* Ti2Pd in P4/nmm: MS-B86bl unit cell volume (Z = 2) 98.17 Å³